Simulation summary

| Crystal | Space group | Theory | Remark | Asymptotic Curie temperature [K] |
|---|---|---|---|---|
| Ca3CrTa3N8 | #166 | r2SCAN meta-GGA | - | -102 |
| WCrMn | Imma | r2SCAN meta-GGA | With all its spins parallel, the crystal lies 4.6 meV per spin above this order in r2SCAN, which is far less than in the model. So its spins don't follow the model, and none of these values can be relied on | 217 |